Simulation summary

r2SCAN meta-GGA run on BiPtSe (space group P3m1) finished: L* value = 78, CIELAB a* (+ red, − green) = 1, yellowness (b*) = -7, C* value in CIELAB color space = 7
r2SCAN meta-GGA run on YNiGa5 (space group P4/mmm) finished: L* value = 82, CIELAB a* (+ red, − green) = -2, yellowness (b*) = -2, C* value in CIELAB color space = 2
r2SCAN meta-GGA run on Pd3AuAl4 (space group R3) finished: L* value = 75, CIELAB a* (+ red, − green) = 1, yellowness (b*) = -6, C* value in CIELAB color space = 6
r2SCAN meta-GGA run on LaY2In2 (space group Cmcm) finished: L* value = 81, CIELAB a* (+ red, − green) = 1, yellowness (b*) = 1, C* value in CIELAB color space = 1
r2SCAN meta-GGA run on Hf3Cu2In3 (space group P-62m) finished: L* value = 78, CIELAB a* (+ red, − green) = 2, yellowness (b*) = 1, C* value in CIELAB color space = 2
r2SCAN meta-GGA run on ScHfPd4 (space group C2/m) finished: L* value = 68, CIELAB a* (+ red, − green) = 2, yellowness (b*) = 3, C* value in CIELAB color space = 3
r2SCAN meta-GGA run on Mg3Rh3Ga2 (space group Immm) finished: L* value = 78, CIELAB a* (+ red, − green) = 0.00, yellowness (b*) = 6, C* value in CIELAB color space = 6
r2SCAN meta-GGA run on Hf4Zr3 (space group P63/m) finished: L* value = 82, CIELAB a* (+ red, − green) = -3, yellowness (b*) = 1, C* value in CIELAB color space = 3